DFT results

AlTeS (P21/c), +3% shear strain between [010] and [001] by HSE (remark: doubtful) => density of states within about 0.4 eV of the Fermi level 0.172 states/eV per atom
TiW (Pmmn), neutral W vacancy (next to 8 Ti and 6 W), 32-atom cell by r²SCAN => density of states within about 0.4 eV of the Fermi level 1.253 states/eV per atom
SnC3Si6 (Cm, monoclinic) by r²SCAN => density of states within about 0.4 eV of the Fermi level 0.083 states/eV per atom, highest zone-centre vibration of the computed cell 830.7 cm⁻¹
Ba3Nb2TiO9 (P-3m1, trigonal) by GGA-PBEsol => density of states within about 0.4 eV of the Fermi level 0.226 states/eV per atom, shear modulus (Hill average) 103.8 GPa, Young's modulus (Hill average) 261.6 GPa, elastic constant C11 316.0 GPa, elastic constant C12 110.1 GPa, elastic constant C13 117.6 GPa